compound; space group; method; result
C2H6Ca; P21/c; rVV10; unit cell volume (Z = 4) 331.6 Å³
MoPtSi; Cmmm; HSE06; "unit cell volume 173.8 Å³; number of formula units Z 4"